When 85.1SiO2·14.9Y2O3 glass is calculated with r2SCAN (remark: a learned potential made the glass), the formation energy is -3.118 eV/atom.

We ran r2SCAN on 59.2SiO2·21.8Y2O3·19La2O3 glass (remark: a learned potential made the glass) and found that its formation energy is -3.440 eV/atom.